DFT results

hybrid DFT (HSE06) run on AuInS2 in P4_2/m, no. 84 finished: theoretical smallest direct gap = 4.179 eV, shear modulus (Hill average) = 4.37 GPa, Young's modulus (Hill average) = 10.91 GPa, elastic constant C11 = 10.64 GPa, elastic constant C12 = -0.87 GPa, elastic constant C13 = 3.48 GPa
DFT (r2SCAN) run on olivine-type Mg2Se4Si finished: electron Frohlich coupling = 1.13, electron polaron binding = 43 meV, electron polaron mass = 0.56 m_e, hole Frohlich coupling = 1.51, hole polaron binding = 57 meV, hole polaron mass = 1.1 m_e
DFT (r2SCAN) run on NV2Zn in P6_3/mmc, no. 194 finished: elastic constant (C11) = 343 GPa, elastic constant (C12) = 69.2 GPa, elastic constant (C13) = 106 GPa, elastic constant (C33) = 282 GPa, elastic constant (C44) = 113 GPa
DFT (r2SCAN) run on wurtzite gallium mononitride, interstitial Mo (Mo_{i}) diffusion, charge state +3, unpaired electrons: 3 (remark: If the spin changes on the way, to 1 unpaired electrons, the barrier in r2SCAN could be as low as 1.70 eV; If the spin changes on the way, to 1 unpaired electrons, the barrier in HSE06 could be as low as 1.93 eV; this method missed its lab check) finished: migration barrier (within the (0 0 1) plane) = 1.81 eV